DFT results

wolframite-type GaTaO4 / r2SCAN meta-GGA / valence band edge slope dE_v/dT at 300 K with fixed lattice parameters 0.49 meV/K / zero-point shift ΔE_VBM without lattice expansion 313 meV / phonon-induced shift of the valence band top at T = 300 K in a fixed cell 393 meV
rhombohedral Ba3Ga2(HPO3)6 (space group R-3, rhombohedral) / r2SCAN meta-GGA / density-of-states mass of conduction electrons 0.80 mₑ / CB effective density of states at 300 K 1.8e+19 cm^-3 / E_CB2 − E_CB1 0.59 eV / hole mass 4.8 mₑ / density of states effective mass of holes 3.8 mₑ / N_V (300 K) 1.9e+20 cm^-3
orthorhombic RbLiCuF6 (space group Imma, orthorhombic) / r2SCAN meta-GGA / electric field gradient (EFG) V_zz at rubidium nuclei -0.90 ×10²¹ V/m² / Rb quadrupolar asymmetry parameter η_Q 0.60 / Rb quadrupolar coupling constant C_Q (absolute value) 2.89 MHz / highest-frequency Rb NQR line 1.53 MHz / electric field gradient (EFG) V_zz at lithium nuclei -0.26 ×10²¹ V/m² / Li quadrupolar asymmetry parameter η_Q 0.00
orthorhombic CsCdPuSe3 (space group Cmcm, orthorhombic) / r²SCAN+rVV10 / E_hull 0.0 meV atom⁻¹ / cohesion energy 3.80 eV/atom / density ρ 6.27 g/cm3 / DFT+SOC formation energy -1.467 eV/atom
trigonal InMnGaCl6 (space group P312, trigonal), FM ordering / DFT (PBEsol) / ΔE_f -1.04 eV/atom
cubic Tl2MgCoF6 (space group Fm-3m, cubic) / r²SCAN+U / Curie–Weiss temperature -3.3 K
monoclinic SrH2CaO2BrCl (space group Cm, monoclinic) / G0W0+BSE / exciton binding energy (lowest direct state) 0.669 eV / energy of the first bright exciton 6.281 eV / RI at 589 nm (incl. excitons) 1.751
cubic ordered In0.125Ga0.875As (space group F-43m, cubic), antisite As on the In sublattice (As(In)), at the allowed chemical potentials that minimize its formation energy / r²SCAN with HSE06 band edges (remark: further charges may be stable) / ΔH_f (E_F = E_VBM + E_g/2) 0.98 eV
NaZnAl13Te20 (space group P1), neutral Al vacancy, Al-rich / r2SCAN meta-GGA / ΔE_f 1.50 eV
tetragonal RhVO4 (space group I4_1md, tetragonal) / HSE06 hybrid DFT / calculated band gap 1.34 eV
monoclinic In5Sn2Bi4 (space group P2/m, monoclinic) / r²SCAN+rVV10 / electric field gradient (EFG) V_zz at tin nuclei -8.79 ×10²¹ V/m² / Sn quadrupolar asymmetry parameter η_Q 0.14
orthorhombic TiSiO4 (space group Cmmm, orthorhombic) / mBJ / directional harmonic mean hole mass ⟨1/m_h*⟩⁻¹ 1.947 mₑ
SrY2In3 (space group P4/mmm) / r2SCAN meta-GGA / strontium 4d density of states at the Fermi energy per eV per strontium atom 0.51 / yttrium 4d density of states at the Fermi energy per eV per yttrium atom 0.87 / indium 5s density of states at the Fermi energy per eV per indium atom 0.060 / indium 5p density of states at the Fermi energy per eV per indium atom 0.33
Cm2Cl3 (space group C2/m) / r²SCAN+rVV10 / shortest Cm–Cl bond length 2.77 Å
monoclinic RbLiZrTe3 (space group P2_1/m, monoclinic) / r²SCAN+rVV10 / ΔE_f -1.18 eV/atom
P6/mmm LaGa2(10-11) on Fd-3m C(110), fit 2 / r²SCAN+rVV10 with HSE06 band edges (remark: this method failed a lab check: a barrier's change between two metals on one substrate) / Schottky barrier height for electrons 4.10 eV / Schottky barrier height for holes 1.21 eV
tetragonal FeS (space group I-4m2, tetragonal) / r2SCAN meta-GGA / density ρ 3.87 g/cm3 / cohesion energy 4.31 eV/atom; vs measured: FeS (phase not stated): density 4.6 g/cm³ (293 K), cohesive energy 792 kJ/mol (heats of formation)
D022 TiAl3 (space group I4/mmm) / HSE06 hybrid DFT / DOS within ~0.4 eV of E_F 0.350 states/eV per atom
monoclinic C10H8I2N2Zn (space group C2/c, monoclinic) / r²SCAN+rVV10 shifted to the HSE06 gap / n (λ = 589 nm, E at 61° to c) 1.75 / index of refraction for b-polarized light (589 nm) 1.97 / n (λ = 589 nm, E at 22° to a) 2.10
tetragonal Ru4PtAl5 (space group P4/mmm, tetragonal) / r2SCAN meta-GGA / ρ_ph(300 K) in the ab plane 9.910 μΩ·cm / c-axis electron-phonon resistivity at 300 K 19.23 μΩ·cm / electron-phonon interaction constant lambda 0.359 / electron mean free path at 300 K 8.685 nm
tetragonal Y2CuZn3Al4 (space group P-4m2, tetragonal) / r2SCAN meta-GGA / Y 4d PDOS per atom integrated over occupied states 2.4 / yttrium 4d band centre (filled states only, Fermi level at zero) -2.09 eV / Cu 3d PDOS per atom integrated over occupied states 9.7 / copper 3d band centre (filled states only, Fermi level at zero) -3.42 eV / Zn 3d PDOS per atom integrated over occupied states 9.9 / zinc 3d band centre (filled states only, Fermi level at zero) -7.79 eV
monoclinic CaGa4O7(110) slab (space group C2/c, monoclinic), top layer O, then Ga and O / r2SCAN meta-GGA / filled surface-state level above E_v 0.71 eV / mean of the two principal surface stresses (tension positive) -0.1 N/m
tetragonal Ba2YB18 (space group P4/mmm, tetragonal) / r2SCAN meta-GGA / real part of the relative permittivity at 633 nm 6.6 / imaginary part of the dielectric function at 633 nm 1.0
cubic Sc3InO (space group Pm-3m, cubic) / r²SCAN+rVV10 / mean atomic volume 17.2 Å³/atom